{"compound": "Co3MnTe4", "space_group": "P-43m", "method": "r2SCAN meta-GGA", "bulk modulus [GPa]": 27}
{"compound": "Pt2Al3Si(100)", "space_group": "Pmma", "method": "r2SCAN meta-GGA", "work function [eV]": 4.6}
{"compound": "SrMn2(P2O7)2", "space_group": "P-1", "method": "r2SCAN+U", "elastic constant (C44) [GPa]": 40.1, "elastic constant (C55) [GPa]": 55.6, "elastic constant (C66) [GPa]": 30.7, "elastic constant (C14) [GPa]": -5.8, "elastic constant (C15) [GPa]": -22.4, "elastic constant (C16) [GPa]": 6.5}
{"compound": "zinc-blende GeSi", "system": "Sb at the Ge position (Sb_Ge), under the most favorable growth conditions for the defect", "method": "r2SCAN with HSE06 band edges", "remark": "further charges may be stable", "formation energy with Fermi level at valence band top (charge +1) [eV]": 0.35, "formation energy with Fermi level at valence band top (charge 0) [eV]": 1.43}
{"compound": "NaTbO2", "space_group": "I41/amd", "method": "r2SCAN meta-GGA", "highest phonon frequency [cm-1]": 582, "highest longitudinal phonon frequency at gamma [cm-1]": 578, "mean phonon frequency [cm-1]": 278, "Debye temperature of the mean phonon frequency [K]": 534, "widest phonon gap [cm-1]": 0, "zero point energy [meV/atom]": 51.7}
{"compound": "TaCoNiAl5", "space_group": "Pmm2", "method": "DFT (PBEsol)", "elastic Debye temperature [K]": 492.3}
{"compound": "Sr2Zn3Al", "space_group": "Fmmm", "method": "r2SCAN meta-GGA", "permittivity at 633 nm (ε1)": -11, "permittivity at 633 nm (ε2)": 4.9}
{"compound": "SrAl", "space_group": "Cmcm", "method": "r2SCAN meta-GGA", "quadrupole coupling size (Al) [MHz]": 5.52, "highest NQR line (Al) [MHz]": 1.65}
{"compound": "CuZn2AlSe4", "space_group": "I-42m", "system": "Al vacancy", "method": "HSE06 hybrid DFT", "transition level above valence band (0/-1) [eV]": 0.82, "transition level below conduction band (0/-1) [eV]": 1.42, "transition level above valence band (-1/-2) [eV]": 1.02, "transition level below conduction band (-1/-2) [eV]": 1.22, "transition level above valence band (-2/-3) [eV]": 1.46, "transition level below conduction band (-2/-3) [eV]": 0.78}
{"compound": "La2NiOsO6", "space_group": "R-3", "method": "r2SCAN meta-GGA", "density [g/cm³]": 8.43, "energy above competing phases [meV/atom]": 57, "cohesive energy [eV/atom]": 6.22}
{"compound": "ZnGaON", "space_group": "Pmc21", "method": "r2SCAN meta-GGA", "volume [Å³ per atom]": 12}
{"compound": "Mn6Rh5Pd", "space_group": "Cmmm", "method": "MACE-MPA-0 (machine-learned potential)", "shear modulus (Hill average) [GPa]": 70.24, "Young's modulus (Hill average) [GPa]": 186.8, "Poisson's ratio (Hill average)": 0.330, "longitudinal speed of sound in a polycrystal [km/s]": 5.490, "transverse speed of sound in a polycrystal [km/s]": 2.769, "elastic Debye temperature [K]": 380.3}
{"compound": "Ge3O4", "space_group": "P42/mbc", "method": "r2SCAN meta-GGA", "bulk over shear modulus": 2.80, "longitudinal sound speed [km/s]": 5.03, "transverse sound speed [km/s]": 2.48, "mean sound speed [km/s]": 2.78, "Debye temperature [K]": 352, "minimum lattice thermal conductivity [W/(m K)]": 1.0}
{"compound": "SnPbMg2Se2Te2", "space_group": "P3m1", "system": "1 + 1 superlattice", "method": "HSE06 hybrid DFT", "calculated band gap [eV]": 1.5}
{"compound": "Nb2WHfO8", "space_group": "Cmmm", "method": "PBEsol+DMFT", "largest lasting moment of a d shell in the paramagnet [μB]": 0.239, "largest instantaneous moment of a d shell [μB]": 1.440, "mass enhancement of the quasiparticles": 1.130}
{"compound": "CoMn2RuN4", "space_group": "P1", "method": "r2SCAN meta-GGA", "states at the Fermi level per eV per atom of its element (Co 3d)": 0.52, "states at the Fermi level per eV per atom of its element (Mn 3d)": 0.64, "states at the Fermi level per eV per atom of its element (Ru 4d)": 0.66, "states at the Fermi level per eV per atom of its element (N 2p)": 0.19}
{"compound": "C13H18ClNO", "space_group": "P-1", "method": "r2SCAN+rVV10", "hole mass (at 4° from the normal to the bc plane) [m_e]": 21, "hole mass (at 4° from [01−1]) [m_e]": 31}
{"compound": "V4Co5P5", "space_group": "I-4", "method": "r2SCAN meta-GGA", "formation energy [eV per atom]": -0.7}
{"compound": "MnFeRhGe", "space_group": "F-43m", "system": "-1.6% (111) biaxial strain", "method": "HSE06 hybrid DFT", "remark": "doubtful: the cells may be in different spin or electronic states, so their differences needn't come from the stated change", "net magnetic moment [μB per atom]": 1.6}
{"compound": "Cs2Rb2CdAs2", "space_group": "R-3m", "method": "r2SCAN + spin-orbit coupling", "valence spin splitting [meV]": 0.00, "valence spin splitting coefficient α [eV Å]": 0.00, "conduction spin splitting [meV]": 0.00, "conduction spin splitting coefficient α [eV Å]": 0.00}
{"compound": "LaNiAl", "space_group": "P21/c", "method": "r2SCAN meta-GGA", "states at the Fermi level [per eV per atom]": 0.38}
{"compound": "CuSnF6", "space_group": "P-1", "method": "HSE06 hybrid DFT", "calculated band gap [eV]": 4.7}
{"compound": "L12 TaRh3", "space_group": "Pm-3m", "method": "r2SCAN, harmonic", "lowest optical phonon at Γ (negative if imaginary) by r2SCAN [cm⁻¹]": 125, "highest phonon at Γ without the LO shift by r2SCAN [cm⁻¹]": 229, "lowest phonon among the waves that double the cell (negative if imaginary) by r2SCAN [cm⁻¹]": 83, "most imaginary phonon (negative, or 0 if there is none) by r2SCAN [cm⁻¹]": 0, "top of the phonon spectrum by r2SCAN [cm⁻¹]": 268, "mean phonon frequency by r2SCAN [cm⁻¹]": 166}
{"compound": "C10H8N2S", "space_group": "P-1", "system": "pressurized to 4.5 GPa", "method": "MACE-MPA-0+D3(BJ) (machine-learned potential)", "remark": "doubtful: it relaxed to a cell whose proportions differ from the given one's by over 8%", "lowest optical phonon at the zone centre (negative if imaginary) [cm⁻¹]": 76.56}